Calculated properties

formula, space group, theory, result, experimental value
hawleyite (CdS), -, r²SCAN shifted to the HSE06 gap, refractive index at long wavelengths 2.29; electronic permittivity 5.24; refractive index at 589 nm 2.57; onset of direct absorption at 1 per μm 2.12 eV; calculated onset above band gap 0.02 eV; onset of direct absorption at 10 per μm 3.34 eV, "refractive index = 2.5 (hawleyite, at 589 nm), electronic permittivity = 5.27 (zincblende)"
CoO12Ru2Sr6, C2/m, r²SCAN+U shifted to the HSE06 gap, refractive index at long wavelengths 2.43; electronic permittivity 5.90; refractive index at 589 nm 3.01; birefringence at long wavelengths 0.262; birefringence at 589 nm 1.544; onset of direct absorption at 1 per μm 1.76 eV, -
K2TmSbTe4, P2/m, r²SCAN+rVV10 shifted to the HSE06 gap, refractive index at long wavelengths 3.01; electronic permittivity 9.05; refractive index at 589 nm 3.97; birefringence at long wavelengths 0.410; birefringence at 589 nm 1.194; onset of direct absorption at 1 per μm 1.91 eV, -
ZnSnSb2, I-42d, r²SCAN+rVV10 shifted to the HSE06 gap, refractive index at long wavelengths 3.93; electronic permittivity 15.4; refractive index at 589 nm 3.97; birefringence at long wavelengths 0.049; birefringence at 589 nm 0.330; onset of direct absorption at 1 per μm 0.66 eV, -
Ag3VO4, Pmn21, r²SCAN shifted to the HSE06 gap, refractive index at long wavelengths 2.20; electronic permittivity 4.86; refractive index at 589 nm 2.32; birefringence at long wavelengths 0.011; birefringence at 589 nm 0.021; onset of direct absorption at 1 per μm 2.97 eV, -
PtSSi, Pbca, r²SCAN shifted to the HSE06 gap, refractive index at long wavelengths 3.58; electronic permittivity 12.8; refractive index at 589 nm 4.41; birefringence at long wavelengths 0.083; birefringence at 589 nm 0.017; onset of direct absorption at 1 per μm 2.07 eV, -
S4Sn3, C2/m, r²SCAN+rVV10 shifted to the HSE06 gap, refractive index at long wavelengths 3.54; electronic permittivity 12.6; refractive index at 589 nm 3.86; birefringence at long wavelengths 0.236; birefringence at 589 nm 1.228; onset of direct absorption at 1 per μm 0.75 eV, -
KCdCoCl5, C2/c, r²SCAN+U+rVV10 shifted to the HSE06 gap, refractive index at long wavelengths 1.73; electronic permittivity 2.98; refractive index at 589 nm 1.75; birefringence at long wavelengths 0.029; birefringence at 589 nm 0.032; Abbe number 36, -
MnN5Sr6, P63/mcm, r²SCAN shifted to the HSE06 gap, refractive index at long wavelengths 2.39; electronic permittivity 5.71; refractive index at 589 nm 2.85; birefringence at long wavelengths 0.091; birefringence at 589 nm 0.541; onset of direct absorption at 1 per μm 1.94 eV, -
F7Na3Ti, Cm, r²SCAN shifted to the HSE06 gap, refractive index at long wavelengths 1.47; electronic permittivity 2.15; refractive index at 589 nm 1.48; birefringence at long wavelengths 0.015; birefringence at 589 nm 0.017; Abbe number 52, -
Rb2Rh2Se6U, C2/m, r²SCAN+rVV10 shifted to the HSE06 gap, refractive index at long wavelengths 2.74; electronic permittivity 7.48; refractive index at 589 nm 3.21; birefringence at long wavelengths 0.418; birefringence at 589 nm 0.887; onset of direct absorption at 1 per μm 1.85 eV, -
Cl6CsNpPu, C2/c, r²SCAN+rVV10 shifted to the HSE06 gap, refractive index at long wavelengths 1.90; electronic permittivity 3.62; refractive index at 589 nm 1.68; birefringence at long wavelengths 0.482; birefringence at 589 nm 0.424; onset of direct absorption at 1 per μm 1.43 eV, -
MgPuBr6, P-31m, r²SCAN+rVV10 shifted to the HSE06 gap, refractive index at long wavelengths 1.95; electronic permittivity 3.81; refractive index at 589 nm 2.13; birefringence at long wavelengths 0.144; birefringence at 589 nm 0.371; onset of direct absorption at 1 per μm 2.10 eV, -
Ag2BiGaS4, Pmn21, r²SCAN shifted to the HSE06 gap+SOC, refractive index at long wavelengths 2.74; electronic permittivity 7.52; refractive index at 589 nm 3.50; birefringence at long wavelengths 0.420; birefringence at 589 nm 1.201; onset of direct absorption at 1 per μm 1.98 eV, -
BiCl6CsHg, P312, r²SCAN+rVV10 shifted to the HSE06 gap, refractive index at long wavelengths 1.81; electronic permittivity 3.29; refractive index at 589 nm 1.86; birefringence at long wavelengths 0.015; birefringence at 589 nm 0.018; Abbe number 23, -
Ca2AlVO5, Cm, r²SCAN+U shifted to the HSE06 gap, refractive index at long wavelengths 1.95; electronic permittivity 3.81; refractive index at 589 nm 2.08; birefringence at long wavelengths 0.319; birefringence at 589 nm 0.574; onset of direct absorption at 1 per μm 2.78 eV, -
C11H10Cl2N2O9, P21212, r²SCAN+rVV10 shifted to the HSE06 gap, refractive index at long wavelengths 1.71; electronic permittivity 2.94; refractive index at 589 nm 1.75; birefringence at long wavelengths 0.051; birefringence at 589 nm 0.057; Abbe number 30, -